Crystal & Symmetry & Theory & Remark & Result \\
\hline
tetragonal Ge3 Ir1 La1 & I4mm & r²SCAN & - & net moment per formula unit 0.00 μB \\
rhombohedral Ba1 Co1 Ir2 & R3m & vdW-DF-C09 & another spin order may be lower & net moment 2.01 μB/formula unit \\
orthorhombic Au1 Cs1 K2 O2 & Pnnm & r²SCAN & - & magnetic moment 0.00 μB per formula unit \\
K2URuO6 & Fm-3m & r²SCAN & - & magnetic moment 0.00 μB/formula unit \\
rhombohedral Co1 Mn1 O2 & R-3m & WC & other calculations of this phase find no net moment & magnetic moment per formula unit 2.0 μB \\
tetragonal Ga2 Ge1 Se1 & I-42d & HSE06 & - & total spin moment per formula unit 0.00 μB \\
triclinic Ni1 O24 P6 V3 & P1 & r2SCAN+U & - & magnetic moment 1.00 μB per formula unit \\
monoclinic Br8 K1 Pb2 Pu1 & P2/m & r2SCAN+rVV10 & - & total magnetic moment 5.00 μB per formula unit \\
2H-YCuO2 & P6_3/mmc & r²SCAN & - & magnetic moment 0.00 μB/formula unit \\
monoclinic Ag2 Mg1 S1 Se3 Si1 & Cm & r²SCAN & - & net magnetic moment 0.00 μB/formula unit \\
monoclinic Co1 Cr1 O6 Sm2 & P2_1/c & r²SCAN & 4f moments left out & total magnetic moment per formula unit 0.00 μB \\
Ta2Pb & P4/nmm & r²SCAN & - & magnetic moment 0.00 μB per formula unit \\
trigonal Cs1 Fe1 Mn1 O6 & P-31m & r²SCAN & not the ground state; doubtful & net magnetic moment 4.00 μB per formula unit \\
Li2MnO2 & I212121 & r²SCAN & - & magnetic moment 0.00 μB/formula unit \\
rhombohedral H4 Mg1 Nb2 & R-3m & r²SCAN & - & net magnetic moment 0.00 μB per formula unit \\
orthorhombic Cr1 Ir1 Ni2 & Pmmn & r²SCAN & - & net magnetic moment per formula unit 0.00 μB \\
triclinic La3 N5 P1 & P-1 & r2SCAN+rVV10 & - & magnetic moment per formula unit 0.00 μB \\
Ge2ON2 & Cmc21 & PBE & - & net moment 0.00 μB/formula unit \\
orthorhombic F5 H3 Sr1 & Cmce & r²SCAN & - & net magnetic moment 0.00 μB per formula unit \\
K2VO(O2)2F & Pnma & r²SCAN & - & net moment 0.00 μB per formula unit \\
orthorhombic Cd1 Hg2 S1 Se2 & Cmc2_1 & r2SCAN+rVV10 & - & net magnetic moment 0.00 μB/formula unit \\
BaCr2As2 & I4/mmm & r2SCAN+rVV10 & - & total spin moment 0.00 μB/formula unit \\
Ni15CoSi8O32 & C2/m & r2SCAN+U & - & net magnetic moment 1.00 μB/formula unit \\
LiScMg7Zn & P4/nmm & r²SCAN & the magnetic order is undecided & total spin moment 0.65 μB/formula unit \\
Ti2AuO & Cmcm & r²SCAN & - & total magnetic moment 0.00 μB per formula unit \\
monoclinic Co3 Mn1 Ni3 Pd1 & Pm & r²SCAN & another spin order may be lower & net moment per formula unit 11.75 μB \\
monoclinic Ta2 Te3 & C2/m & optB86b-vdW & - & net moment per formula unit 0.00 μB \\
trigonal Fe1 La1 O9 Ru2 Sr2 & P-3m1 & r2SCAN+rVV10 & another spin order may be lower & net magnetic moment 9.0 μB/formula unit \\
trigonal S2 Se1 Te1 V2 & P3m1 & r²SCAN & another spin order may be lower & net magnetic moment per formula unit 1.93 μB \\
rhombohedral C8 Hf4 Na1 Sb2 Ta5 & R-3m & r²SCAN & - & net moment 0.00 μB per formula unit \\
orthorhombic Ge1 K2 P2 & Ibam & r2SCAN+rVV10 & - & total magnetic moment 0.00 μB per formula unit \\
K2Na13Bi5 & Immm & r2SCAN+rVV10 & - & total spin moment per formula unit 0.00 μB \\